Calculated properties

crystal & symmetry & case & method & remark & WF [eV] & expt. \\
\hline
TaNbB & Cmcm & (001) surface, ending in TaNbB over TaNbB & r2SCAN & - & 3.63 & - \\
Li4Si2H & Cmmm & (021) surface, ending in Li over Si & r2SCAN & - & 3.11 & - \\
NaZrS$_2$ & R-3m & (11-20) surface plane, 3.6 Å film & TM & - & 3.37 & - \\
SrMgAu$_2$Ga & I-4m2 & (101) surface plane, top layer Mg, then Au & r2SCAN & - & 3.51 & - \\
Ba$_2$YCu$_2$CoO$_7$ & Pmmm & (011) surface plane, top layer half a plane of Ba, then O & r2SCAN & - & 3.58 & - \\
Y$_{10}$NiAl$_3$ & P6$_3$/mmc & (21-30) surface plane & r2SCAN & - & 3.35 & - \\
Zr$_2$ZnN & R-3m & (11-20) surface plane, 6.5 Å film & r2SCAN & - & 3.10 & - \\
Y2ZrP3 & I4/mmm & (100) surface, 3.9 Å film & PBEsol & - & 3.38 & - \\
niggliite (PtSn) & - & (0001) surface plane, top layer half a plane of Sn, then Pt & r2SCAN & - & 4.43 & - \\
LaNiSi$_2$ & Cmcm & (110) surface plane, top layer La, then Si & r2SCAN & - & 2.74 & - \\
Ta$_6$WMo & I4/mmm & (100) surface plane, 6.9 Å film & r2SCAN & - & 4.81 & - \\
YSc5In6 & Immm & (001) surface, ending in YScIn2 over Sc2In2 & r2SCAN & - & 3.57 & - \\
Ti$_5$TaCo$_4$ & P4/mmm & (110) surface plane & r2SCAN & - & 4.17 & - \\
fcc Ca & - & (110) surface plane, top layer Ca, then Ca & r2SCAN & - & 2.85 & Ca (Fm-3m): work function = 2.87 eV (photoelectric) \\
CsCl-type RuSi & Pm-3m & (110) surface, ending in RuSi over RuSi & r2SCAN & - & 4.97 & - \\
Chevrel-phase NaMo$_6$Se$_8$ & - & (01-12) surface plane & r2SCAN & - & 5.18 & - \\
Sc$_3$Rh$_4$Zn & R-3m & (0001) surface plane, top layer Zn, then Rh & r2SCAN & - & 4.46 & - \\
ScWB$_4$ & Pbam & (041) surface plane & r2SCAN & - & 4.48 & - \\
Gd$_3$Ir & Pnma & (001) surface plane, top layer 2 Gd, then Gd & r2SCAN & - & 2.80 & - \\
BaMgAgGa & R3m & (11-20) surface, 7.0 Å film & r2SCAN & - & 3.47 & - \\
B2 NiSi & Pm-3m & (110) surface plane, top layer NiSi, then NiSi & r2SCAN & - & 4.74 & NiSi (Pnma): work function = 4.84 eV (approximate value) \\
RuRh$_2$Pt & I4/mmm & (100) surface plane, 5.7 Å film & LDA & - & 5.24 & - \\
tetragonal SnP & - & (001) surface plane, top layer Sn, then P & r2SCAN & - & 3.99 & - \\
Bi$_2$Cu$_2$O$_2$TeS & P4mm & (101) surface plane, top layer S, then Cu & r2SCAN & - & 4.33 & - \\
Sc$_2$Co$_3$Si & P6$_3$/mmc & (10-10) surface plane, 12.9 Å film & HISS & - & 3.74 & - \\
Cr2GeB & P63/mmc & (10-10) surface & r2SCAN & - & 4.59 & - \\
Zr$_3$C$_2$As$_2$ & P-3m1 & (0001) surface plane & r2SCAN & - & 5.07 & - \\
Co$_2$Al$_3$ & I4/mmm & (101) surface plane, 8.6 Å film & r2SCAN & doubtful & 4.19 & - \\
Ho2Pd2In & P4/mbm & (110) surface, ending in half a plane of Ho over 2 In & r2SCAN & - & 3.85 & - \\
La$_6$PdGa$_2$ & P-62m & (10-12) surface plane & r2SCAN & - & 2.75 & - \\
CaNiSi & Pnma & (101) surface, no spin & PBEsol & - & 2.44 & - \\
Sc4IrCu2In & R-3m & (11-20) surface, 11.6 Å film & HSE06 & - & 3.65 & - \\